Calculated properties

Mg₂Cu₂ZnSi [Cmcm] by PET-MAD, by thermodynamic integration => heat of fusion by a universal potential 91.8 kJ/mol, volume change on melting (universal potential) 8.4 %